Simulation summary

With r2SCAN meta-GGA, we obtain for BaAu4 [C2/m] a field gradient Vzz (Ba) of -4.39 ×10²¹ V/m², a field gradient's asymmetry (Ba) of 0.59, a quadrupole coupling size (Ba) of 25.0 MHz and a highest NQR line (Ba) of 13.2 MHz. With HSE06+SOC, we obtain for conduction electrons in KAsF6 [R-3] a highest power factor over relaxation time (300 K) of 3.7 ×10¹⁰ W/(m K² s), a highest power factor over relaxation time (600 K) of 9.9 ×10¹⁰ W/(m K² s) and a highest power factor over relaxation time (900 K) of 17 ×10¹⁰ W/(m K² s). With r2SCAN meta-GGA, we obtain for TiW2Cd [P4/nmm] a density of 12.70 g/cm³, an energy above competing phases of 52 meV/atom, a cohesive energy of 5.45 eV/atom and a states at Fermi level of 0.52 per eV per atom. With r2SCAN+rVV10, we obtain for ordered W0.5Mo0.5S2 [P-3m1] (600 K) a frequency below which heat is carried in 100 nm grains (50%) of 116 cm-1 and a frequency below which heat is carried in 100 nm grains (90%) of 167 cm-1. Calculations on La3YIn4 [P4/mmm] (ε = +4.5% along [100], all other strain components zero) with DFT (PBEsol) yield a density of states within about 0.2 eV of the Fermi level of 0.604 states/eV per atom, an energy relative to the unstrained cell of 10.90 meV/atom and a uniaxial stress, positive in tension of 2.609 GPa. Calculations on a neutral C antisite on the N site (C_N) (site 1 of 4) in Zr3Nb2CN4 [Cm] (supercell of 30 atoms) with HISS yield a density of states within about 0.4 eV of the Fermi level of 0.290 states/eV per atom. With r2SCAN meta-GGA, we obtain for the (01-12) surface of CaSiF6 [R-3] a surface ionization energy of 9.50 eV. With r2SCAN+U, we obtain for Sr2DyMoO6 [P2_1/c] a mean Bader basin volume (Sr) of 16.5 Å³, a mean Bader basin volume (Dy) of 13.0 Å³, a mean Bader basin volume (Mo) of 9.2 Å³ and a mean Bader basin volume (O) of 14.0 Å³. Calculations on GaBrCl [C2/m] with r2SCAN+SOC yield a valence spin splitting of 0.00 meV, a valence spin splitting coefficient α of 0.00 eV Å, a conduction spin splitting of 0.00 meV and a conduction spin splitting coefficient α of 0.00 eV Å. Calculations on beta-Bi2O3 with WC (remark: doubtful) yield a hole mass (harmonic mean over directions) of 2.014 m_e. Calculations on Ba2Sr5Mg [Pbam] with r2SCAN meta-GGA yield a nearest neighbours (Sr–Mg) of 3.72 Å, a nearest neighbours (Ba–Mg) of 3.77 Å and a nearest neighbours (Sr–Sr) of 4.22 Å. With r2SCAN+D3(BJ), we obtain for SeS2 [C2] (remark: doubtful: two programs disagree under rev-vdW-DF2) a lattice constant b of 4.335 Å. Calculations on Ga7P3As3Sb [R3m] (+2.4% [0001] uniaxial strain) with HSE06 hybrid DFT yield a calculated band gap of 0.37 eV. With r2SCAN+rVV10, we obtain for Ba3Sn2O7 [Cmmm] a field gradient Vzz (Sn) of 5.40 ×10²¹ V/m² and a field gradient's asymmetry (Sn) of 0.85. Calculations on Ni2FeAsO6 [R3] with r2SCAN+U yield a distance to the next valence band of its spin of 0.00 eV. Calculations on Nb3Fe2 [P4/mmm] with r2SCAN meta-GGA yield an electrons per atom (filled shells, Nb 4d) of 4.3, a band centre from the Fermi level (filled shells, Nb 4d) of -2.29 eV, an electrons per atom (filled shells, Fe 3d) of 6.8 and a band centre from the Fermi level (filled shells, Fe 3d) of -2.26 eV. Calculations on V2P2O7 [C2/m] with r2SCAN+U yield a mean spins with what they induce (V) of 3 μB. With r2SCAN+rVV10, we obtain for YAgP2S6 [P-31c] a rms displacement along one axis at 0 K (Ag) of 0.071 Å, a rms displacement along one axis at 0 K (Y) of 0.044 Å, a rms displacement along one axis at 0 K (P) of 0.048 Å and a rms displacement along one axis at 0 K (S) of 0.057 Å. Calculations on AgBS2 [P2_1] with DFT (PBEsol) (remark: without LO-TO splitting) yield a top optical phonon of 888 cm⁻¹. Calculations on Pd5PtCu6 [Cmmm] with r2SCAN meta-GGA yield a states at Fermi level with spin-orbit coupling of 0.64 per eV per atom. With r2SCAN meta-GGA, we obtain for Ti15OsS32 [Cm] a net moment of 0.00 μB per atom. With HSE06 hybrid DFT, we obtain for LaSi2P6 [Cmc2_1] a calculated band gap of 1.45 eV. Calculations on the (100) surface of TiAgAl2 [I-4m2] (3.9 Å film) with HSE12 yield a work function of 3.79 eV. Calculations on Dy4FeGa12 [Im-3m] with r2SCAN meta-GGA (remark: metallic, and in good metals electrons carry most of the heat) yield a bulk over shear modulus of 1.51, a longitudinal sound speed of 4.39 km/s, a transverse sound speed of 2.60 km/s, a mean sound speed of 2.88 km/s, a Debye temperature of 326 K and a minimum lattice thermal conductivity of 0.77 W/(m K).